rhombohedral Al8 As4 N1 Sb3 (R3m) / r²SCAN / volume of the unit cell (hexagonal axes, 48 atoms) 1134 Å³ / volume per atom 23.63 Å³
tetragonal Ag1 Cu2 Ta1 Ti1 (I4mm) / EAM (force field) / cell volume 153.1 Å³ / number of atoms in the cell 10
elpasolite Rb2NaBiF6 / HSE / cell volume V 747.6 Å³ / number of formula units Z 4
Fe2Co3 (I4/mmm) / EAM (force field) / unit-cell volume (Z = 2) 113.0 Å³
rhombohedral SrSiF6 (strontium silicofluoride) (R-3) / HSE (remark: doubtful: it relaxed to a cell whose proportions differ from the given one's by over 8%) / conventional cell volume (hexagonal axes, 24 atoms) 386.9 Å³
hexagonal Al1 N2 P1 (P-6m2) / PBEsol+D3(BJ) / unit-cell volume 47.24 Å³ / number of formula units Z 1
monoclinic Ge4 S1 Te3 (Pm) / rVV10 / unit-cell volume 223.9 Å³ / number of formula units Z 1 / volume per atom 27.99 Å³
orthorhombic Cd1 Mg2 Se3 (Cmc2_1) / r²SCAN+rVV10 / unit-cell volume 642.7 Å³ / number of formula units Z 4
orthorhombic PbTiO3 (lead(II) titanate) (Amm2) / DFT-LDA / unit cell volume 119.8 Å³ / number of atoms in the cell 10 / volume per atom 11.98 Å³
monoclinic Al1 In1 O3 (Cm) / GGA-PBEsol / unit-cell volume 227.8 Å³ / number of atoms in the cell 20 / volume per atom 11.39 Å³
orthorhombic Ni1 Pd2 Sb2 (Ibam) / r²SCAN / unit cell volume 356.8 Å³ / number of formula units Z 4
tetragonal Bi1 Si2 Ti5 (I4/mcm) / r²SCAN / unit cell volume 540.8 Å³ / number of formula units Z 4
trigonal Ga1 O6 Sb1 Sn1 (P312) / HSE / conventional cell volume (9 atoms) 98.64 Å³
MgHgZn2TeSe3 (Cm) / PET-OMat-S (machine-learned potential) / unit-cell volume 441.7 Å³ / number of formula units Z 2
trigonal S5 Te1 Zn6 (P3m1) / GGA-PBEsol / unit cell volume (Z = 1) 246.9 Å³
Zn3SeS2 (Imm2) / Stillinger-Weber (force field) / cell volume 252.2 Å³ / number of atoms in the cell 12